Simulation summary

compound; symmetry; case; functional; softest optical mode frequency at q = 0 (negative if unstable) [cm-1]
Y4AsP2Te; Cmmm, no. 65; in the unit cell of Sc4AsP2Te; r²SCAN; 101.1
Sn2Ge3Si3; Cmm2, no. 35; -; PET-MAD-S 1.6 (machine-learned potential); 65.93
intermetallic TaNi2In; Fm-3m, no. 225; -; HSE06; 148.1
NaAgYInI6; R3; -2% biaxial strain in the (0001) plane; HSE06; 27.64